{"compound": "Cd2Fe2Ge2N", "space_group": "C2/m", "method": "GGA-PBEsol", "conventional cell volume (Z = 2) [Å³]": 212.6}
{"compound": "ScNb3Zr2", "space_group": "P-62m, hexagonal", "method": "r2SCAN+SOC", "unit cell volume (Z = 1) [Å³]": 124.0}
{"compound": "TiAgNiAl", "space_group": "F-43m, cubic", "method": "r²SCAN", "unit cell volume [Å³]": 231.3, "number of formula units Z": 4}
{"compound": "ScNb4C5", "space_group": "I4/m, tetragonal", "method": "r²SCAN", "volume of the conventional unit cell (Z = 2) [Å³]": 227.6, "volume per atom [Å³]": 11.38}
{"compound": "RbKTeSe", "space_group": "P3m1, trigonal", "method": "GGA-PBEsol", "volume of the unit cell [Å³]": 155.8, "number of formula units Z": 1}
{"compound": "In2Al2Se3Te", "space_group": "Pm, monoclinic", "method": "HSE06+D3(BJ)", "unit cell volume [Å³]": 216.5, "number of formula units Z": 1}
{"compound": "Cd6S5Se", "space_group": "P3m1, trigonal", "method": "PET-MAD-S 1.6 (machine-learned potential)", "cell volume V (12 atoms) [Å³]": 310.7}
{"compound": "La8AsP3Sb4", "space_group": "I4/mmm, tetragonal", "method": "MACE-MPA-0 (machine-learned potential)", "conventional cell volume [Å³]": 1019, "number of formula units Z": 2}
{"compound": "W3NbC4", "space_group": "Cmm2, orthorhombic", "method": "rVV10", "volume of the conventional unit cell [Å³]": 175.7, "number of atoms in the cell": 16}
{"compound": "CsCl-type ScCu", "method": "GGA-PBE", "unit cell volume (Z = 1) [Å³]": 34.79, "volume per atom [Å³]": 17.40}
{"compound": "half-Heusler TiPtGe", "method": "r²SCAN", "unit cell volume (12 atoms) [Å³]": 210.4, "volume per atom [Å³]": 17.53}
{"compound": "Li3RuCl8", "space_group": "C222", "method": "r²SCAN", "unit cell volume (Z = 2) [Å³]": 541.9, "volume per atom [Å³]": 22.58}
{"compound": "Zr9O", "space_group": "C2/m, monoclinic", "method": "r²SCAN", "conventional cell volume [Å³]": 428.2, "number of formula units Z": 2}
{"compound": "K2Ac2US6", "space_group": "C2/m, monoclinic", "method": "r2SCAN+rVV10", "cell volume V [Å³]": 700.5, "number of formula units Z": 2}
{"compound": "TiSi2C3", "space_group": "P3m1, trigonal", "method": "PET-OMat-S (machine-learned potential)", "unit cell volume (Z = 2) [Å³]": 136.7}
{"compound": "orthorhombic PtSi", "space_group": "Pnma, orthorhombic", "method": "GGA-PBE", "unit cell volume [Å³]": 123.0, "number of formula units Z": 4}